DFT results

With r²SCAN+U, we obtain for O$_{8}$ScV$_{2}$Y (I$\bar{4}$m2) a density of 4.02 g/cm³ and an energy above competing phases of 17 meV/atom.
With r2SCAN meta-GGA, we obtain for GaNb$_{3}$O$_{9}$ (Pc) (nonmagnetic calculation) a density of 5.37 g/cm³ and a cohesive energy of 6.33 eV/atom.
Calculations on MoTa$_{2}$Te$_{6}$ (Cm) with r²SCAN+rVV10 yield a density of 8.46 g/cm³.
Calculations on NbW$_{2}$ (Fd$\bar{3}$m) with r2SCAN meta-GGA yield a density of 14.63 g/cm³, a mean distance to the nearest neighbour of 2.796 Å, a lattice constant a of 7.478 Å and a mean distance from the W site to its 6 nearest neighbours of 2.644 Å.
When BHO2 (phase not stated) is measured, the density is 1.79 g/cm³. With r²SCAN+rVV10, we obtain for BHO$_{2}$ (P3$_{2}$) a density of 2.74 g/cm³, an energy above competing phases of 68 meV/atom and a cohesive energy of 5.55 eV/atom.
With r2SCAN meta-GGA, we obtain for AuInSe$_{2}$ (R$\bar{3}$m) a density of 7.07 g/cm³, an energy above competing phases of 54 meV/atom and a cohesive energy of 3.14 eV/atom.
With r2SCAN meta-GGA, we obtain for Al$_{7}$F$_{17}$O$_{2}$ (C2) a density of 3.59 g/cm³, an energy above competing phases of 63 meV/atom and a cohesive energy of 5.49 eV/atom.
Calculations on CGeTiV (P6$_{3}$mc) with r2SCAN meta-GGA yield a density of 6.10 g/cm³, an energy above competing phases of 11 meV/atom, a cohesive energy of 5.92 eV/atom and a states at Fermi level of 0.43 per eV per atom.
With r²SCAN+rVV10, we obtain for amorphous Te$_{65}$Sb$_{22}$Se$_{13}$ (remark: a learned potential made the glass) a density of 5.75 g/cm³.
With r2SCAN meta-GGA, we obtain for BCo$_{4}$Pa (P6/mmm) a density of 11.04 g/cm³, an energy above competing phases of 33 meV/atom, a cohesive energy of 5.50 eV/atom and a states at Fermi level of 0.99 per eV per atom.
With r2SCAN meta-GGA, we obtain for ScNi4Zn (F-43m) a density of 7.66 g/cm³, an energy above competing phases of -31 meV/atom, a cohesive energy of 4.40 eV/atom and a states at Fermi level of 0.59 per eV per atom.
With r²SCAN+rVV10, we obtain for amorphous S$_{39}$Ge$_{37}$Sb$_{24}$ (remark: a learned potential made the glass) a density of 4.37 g/cm³.
Calculations on Ge$_{5}$N$_{8}$Sn (F$\bar{4}$3m) ((001) biaxial strain, ε = +1.6%) with r2SCAN meta-GGA yield a density of 6.619 g/cm³, a mean distance to the nearest neighbour of 1.961 Å, a shortest distance from Sn to its first shell of neighbours of 2.030 Å, a longest distance from Sn to its first shell of neighbours of 2.030 Å and a strain normal to the (001) plane of -1.557 %.
With r²SCAN+U, we obtain for NbO$_{6}$V$_{2}$ (Cmcm) a density of 3.83 g/cm³ and an energy above competing phases of 219 meV/atom.
Calculations on O$_{6}$Rh$_{3}$Sc (Cmmm) with r2SCAN meta-GGA yield a density of 6.75 g/cm³.
Calculations on Ba$_{3}$Nb$_{6}$O$_{26}$Si$_{4}$ (P$\bar{6}$2m) with r2SCAN meta-GGA yield a density of 4.55 g/cm³.
With r²SCAN+rVV10, we obtain for amorphous Ge23Se77 (remark: a learned potential made the glass) a density of 4.179 g/cm³, a Young's modulus of 13.797 GPa, a mean coordination of 2.460, a mean bond length of 2.375 Å and a formation energy of -0.125 eV/atom.
With r2SCAN meta-GGA, we obtain for BeTe$_{3}$Zn$_{2}$ (Cmc2$_{1}$) a density of 5.468 g/cm³, a mean distance to the nearest neighbour of 2.515 Å, a lattice constant a of 12.60 Å, a lattice constant b of 7.277 Å, a lattice constant c of 6.923 Å and a mean distance from the Zn site to its 4 nearest neighbours of 2.645 Å.
With r2SCAN meta-GGA, we obtain for RbKNaRhH6 (P3m1) a density of 2.484 g/cm³, a mean distance to the nearest neighbour of 1.961 Å, a lattice constant a of 5.944 Å, a lattice constant c of 5.604 Å, a mean distance from K to its 9 nearest neighbours of 2.899 Å and a mean distance from Rb to its 9 nearest neighbours of 2.962 Å.
Experimentally, Li2O3Si (Cmc21) has a density of 2.52 g/cm³ (298 K). Calculations on Li$_{2}$O$_{3}$Si (Cmc2$_{1}$) with r2SCAN meta-GGA yield a density of 2.55 g/cm³, an energy above competing phases of -42 meV/atom and a cohesive energy of 5.46 eV/atom.
Calculations on N$_{9}$Ta$_{3}$Ti$_{5}$ (P1) with r2SCAN meta-GGA yield a density of 8.65 g/cm³, a cohesive energy of 6.98 eV/atom and a states at Fermi level of 0.30 per eV per atom.
Calculations on ReW$_{9}$ (P4/mmm) with r2SCAN meta-GGA yield a density of 19.35 g/cm³, an energy above competing phases of 20 meV/atom, a cohesive energy of 7.91 eV/atom and a states at Fermi level of 0.50 per eV per atom.
Calculations on AgO$_{3}$Te (P2$_{1}$/m) with r2SCAN meta-GGA yield a density of 6.83 g/cm³, an energy above competing phases of -7 meV/atom and a cohesive energy of 3.53 eV/atom.
Calculations on F$_{5}$InMg (C2/c) with r2SCAN meta-GGA yield a density of 3.89 g/cm³, an energy above competing phases of 137 meV/atom and a cohesive energy of 4.31 eV/atom.
With r²SCAN+U, we obtain for Co$_{2}$MgO$_{8}$V$_{2}$ (C2/m) a density of 4.32 g/cm³ and an energy above competing phases of 19 meV/atom.
Calculations on amorphous Se$_{59}$Te$_{23}$Si$_{13}$Ga$_{5}$ with a learned potential yield a density of 4.240 g/cm³, a number density of 30.740 atoms/nm³ and a mean coordination of 2.405.
With HSE06 hybrid DFT, we obtain for LiNaRbSb (R3m) a density of 2.759 g/cm³, a mean distance to the nearest neighbour of 3.108 Å, a lattice constant a of 5.059 Å, a lattice constant c of 19.32 Å and a mean distance from the Sb site to its 6 nearest neighbours of 3.003 Å.
With r²SCAN+rVV10, we obtain for amorphous Si$_{0.84}$Zr$_{0.16}$O$_{0.3}$N$_{1.13}$ (remark: a learned potential made the glass) a density of 3.407 g/cm³, a Young's modulus of 196.013 GPa, a mean coordination of the cations of 4.289, a mean bond length of 1.825 Å and a formation energy of -1.516 eV/atom.
In experiments on CMgO3 (R-3c), the density is 3 g/cm³ (magnesite, specific gravity) and the cohesive energy is 2707.7 kJ/mol (298 K). Calculations on calcite-type CMgO$_{3}$ with r2SCAN meta-GGA yield a density of 3.04 g/cm³, an energy above competing phases of -149 meV/atom and a cohesive energy of 5.76 eV/atom.
Calculations on As$_{2}$ClInSe$_{4}$ (C2/m) with GGA-PBEsol yield a density of 5.304 g/cm³, a mean distance to the nearest neighbour of 2.623 Å, a lattice constant a of 13.01 Å, a lattice constant b of 3.805 Å, a lattice constant c of 9.229 Å and a β of the conventional cell of 122.4 °.
With r²SCAN+rVV10, we obtain for amorphous Si$_{0.59}$B$_{0.23}$Al$_{0.13}$Zr$_{0.05}$O$_{0.59}$N$_{0.82}$ (remark: a learned potential made the glass) a density of 2.816 g/cm³, a Young's modulus of 153.219 GPa, a mean coordination of the cations of 3.887, a mean bond length of 1.707 Å and a formation energy of -1.788 eV/atom.
Measurements on SrSc2O4 (Pnma) find a density of 4.59 g/cm³. Calculations on SrSc2O4 (Pnma) with GGA-PBEsol yield a density of 4.68 g/cm³ and an energy above competing phases of -39 meV/atom.